DFT results

PtAl₂ (Pnma)
functional: DFT-r2SCAN
computed energy band gap: 0.00 eV
measured: PtAl2 (Fm-3m): band gap 0 eV (a metal, no gap)

Sc₂MgPd₂ (P4/mbm)
functional: DFT-r2SCAN
occupation n_3d per Sc atom: 1.8
occupied Sc 3d band centre relative to EF: -2.13 eV
occupation n_4d per Pd atom: 9.4
occupied Pd 4d band centre relative to EF: -3.64 eV